- monoclinic Ti4Mo3 in Cm, monoclinic, under 5 GPa pressure: r2SCAN volume 15.7 Å³ per atom
- rhombohedral Ca3GeN3 in R-3, rhombohedral, at T = 300 K: r2SCAN cubic forces at classical thermal displacements percent of harmonic 16, four phonon percent of heat carrying phonons scattering 4, tunnelling percent of conductivity 5
- SnGeTe2 in R3m: r2SCAN volume 30.5 Å³ per atom
- Cu2O3 in R-3c: GW (G0W0 from r²SCAN) quasiparticle weight at valence top 0.64, quasiparticle weight at conduction bottom 0.60
- orthorhombic BaInSn4 in Immm, orthorhombic: r2SCAN interband ε2 (3 eV) 11, interband ε2 (5 eV) 5.0
- cubic Ti2CoCu in Fm-3m, cubic, nickel-on-copper substitution, substitution level 1/8: AM05 density of states within about 0.4 eV of the Fermi level 1.231 states/eV per atom
- trigonal AlInSi2S6 in P312, trigonal: r²SCAN+D3(BJ) calculated band gap 2.04 eV
- orthorhombic phosphorus trifluoride in Ama2, orthorhombic: HSE06+D3 calculated smallest direct gap 7.517 eV
- tetragonal YPt5Al2 in I4/mmm, tetragonal: r2SCAN states at the Fermi level per eV per atom of its element (Y 4d) 0.16, states at the Fermi level per eV per atom of its element (Pt 5d) 0.15, states at the Fermi level per eV per atom of its element (Al 3p) 0.17
- orthorhombic potassium thioantimonate, conduction-band electrons: r²SCAN + spin-orbit coupling Seebeck coefficient at 600 K (doping 1e+18 per cm³) -650 μV/K, Seebeck coefficient at 600 K (doping 1e+19 per cm³) -452 μV/K, Seebeck coefficient at 600 K (doping 1e+20 per cm³) -259 μV/K, Seebeck coefficient at 600 K (doping 1e+21 per cm³) -88 μV/K
- Zn2MnS3 in Cc: r2SCAN Neel temperature 39 K, mean field temperature 236 K, Curie Weiss temperature -244 K, magnon bandwidth 25 meV, fastest magnon speed 13 km/s
- orthorhombic Ge2SeS in Pmc2_1, orthorhombic, neutral sulfur-site vacancy, S-rich conditions: r²SCAN+rVV10 unrelaxed formation energy 2.86 eV, change of net moment 0.0 μB